crystal & symmetry & theory & unit cell volume (hexagonal axes) [Å³] & number of atoms in the cell \\
\hline
rhombohedral YbSbN$_2$ & R$\bar{3}$m, rhombohedral & DFT (PBE) & 176.2 & 12 \\